Calculated properties

1. IrPdZnGa in P4mm: DFT-r2SCAN absorption of a small sphere in water (400 to 700 nm) 19 μm²/μm³, absorption of a small sphere in water (700 to 1350 nm) 6.8 μm²/μm³
2. Pd3Pt2Au4 in C2/m: DFT-r2SCAN absorption of a small sphere in water (400 to 700 nm) 18 μm²/μm³, absorption of a small sphere in water (700 to 1350 nm) 3.8 μm²/μm³
3. YNi$_{4}$Sb$_{2}$ in P4$_{2}$/mnm: DFT-r2SCAN absorption of a small sphere in water (400 to 700 nm) 20 μm²/μm³, absorption of a small sphere in water (700 to 1350 nm) 6.7 μm²/μm³
4. Mg$_{2}$RhBi in P4/mmm: DFT-r2SCAN absorption of a small sphere in water (400 to 700 nm) 23 μm²/μm³, absorption of a small sphere in water (700 to 1350 nm) 3.1 μm²/μm³
5. CaZr$_{2}$N$_{3}$ in Immm: DFT-r2SCAN absorption of a small sphere in water (400 to 700 nm) 11 μm²/μm³, absorption of a small sphere in water (700 to 1350 nm) 13 μm²/μm³
6. TiAuZn in P-6m2: DFT-r2SCAN absorption of a small sphere in water (400 to 700 nm) 19 μm²/μm³, absorption of a small sphere in water (700 to 1350 nm) 4.4 μm²/μm³
7. Rh$_{5}$Pd in Cmmm: DFT-r2SCAN absorption of a small sphere in water (400 to 700 nm) 6.5 μm²/μm³, absorption of a small sphere in water (700 to 1350 nm) 1.4 μm²/μm³
8. CrRh$_{4}$Ir in Cmmm: DFT-r2SCAN absorption of a small sphere in water (400 to 700 nm) 7.3 μm²/μm³, absorption of a small sphere in water (700 to 1350 nm) 2.2 μm²/μm³
9. Mg$_{8}$ZnGa$_{2}$ in Immm: DFT-r2SCAN absorption of a small sphere in water (400 to 700 nm) 6.4 μm²/μm³, absorption of a small sphere in water (700 to 1350 nm) 2.8 μm²/μm³
10. Sc$_{3}$Rh$_{3}$GeAs$_{2}$ in P$\bar{6}$2m: DFT-r2SCAN absorption of a small sphere in water (400 to 700 nm) 12 μm²/μm³, absorption of a small sphere in water (700 to 1350 nm) 5.8 μm²/μm³
11. ZrTa$_{2}$Se$_{6}$ in C2/m: r2SCAN+rVV10 absorption of a small sphere in water (400 to 700 nm) 21 μm²/μm³, absorption of a small sphere in water (700 to 1350 nm) 6.9 μm²/μm³
12. face-centered cubic palladium: DFT-r2SCAN absorption of a small sphere in water (400 to 700 nm) 15 μm²/μm³, absorption of a small sphere in water (700 to 1350 nm) 2.8 μm²/μm³
13. ErNiGa2 in Cmcm: DFT-r2SCAN absorption of a small sphere in water (400 to 700 nm) 16 μm²/μm³, absorption of a small sphere in water (700 to 1350 nm) 5.1 μm²/μm³
14. CaY$_{2}$Ag$_{6}$ in P6/mmm: DFT-r2SCAN absorption of a small sphere in water (400 to 700 nm) 38 μm²/μm³, absorption of a small sphere in water (700 to 1350 nm) 4.2 μm²/μm³
15. Ca$_{4}$Ag$_{2}$AuIn in R$\bar{3}$m: DFT-r2SCAN absorption of a small sphere in water (400 to 700 nm) 38 μm²/μm³, absorption of a small sphere in water (700 to 1350 nm) 3.8 μm²/μm³
16. Au$_{2}$InSb in Pm: DFT-r2SCAN absorption of a small sphere in water (400 to 700 nm) 9.5 μm²/μm³, absorption of a small sphere in water (700 to 1350 nm) 2.1 μm²/μm³
17. MgAgZn$_{2}$ in P4mm: DFT-r2SCAN absorption of a small sphere in water (400 to 700 nm) 6.8 μm²/μm³, absorption of a small sphere in water (700 to 1350 nm) 2.6 μm²/μm³
18. BaPt$_{6}$Ga$_{4}$ in P$\bar{6}$m2: DFT-r2SCAN absorption of a small sphere in water (400 to 700 nm) 16 μm²/μm³, absorption of a small sphere in water (700 to 1350 nm) 4.8 μm²/μm³
19. Pd$_{2}$CuGe in Cmcm: DFT-r2SCAN absorption of a small sphere in water (400 to 700 nm) 20 μm²/μm³, absorption of a small sphere in water (700 to 1350 nm) 6.3 μm²/μm³
20. VRuB in P$\bar{6}$2m: DFT-r2SCAN absorption of a small sphere in water (400 to 700 nm) 6.5 μm²/μm³, absorption of a small sphere in water (700 to 1350 nm) 3.1 μm²/μm³
21. CaAg$_{2}$In in P6$_{3}$/mmc: DFT-r2SCAN absorption of a small sphere in water (400 to 700 nm) 33 μm²/μm³, absorption of a small sphere in water (700 to 1350 nm) 3.6 μm²/μm³
22. ScCoRuAl in F$\bar{4}$3m: DFT-r2SCAN absorption of a small sphere in water (400 to 700 nm) 17 μm²/μm³, absorption of a small sphere in water (700 to 1350 nm) 4.5 μm²/μm³
23. SrPdZnSn$_{2}$ in P4/nmm: DFT-r2SCAN absorption of a small sphere in water (400 to 700 nm) 21 μm²/μm³, absorption of a small sphere in water (700 to 1350 nm) 6.4 μm²/μm³
24. K3Mg20In14 in Pm-3m: DFT-r2SCAN absorption of a small sphere in water (400 to 700 nm) 8.7 μm²/μm³, absorption of a small sphere in water (700 to 1350 nm) 3.4 μm²/μm³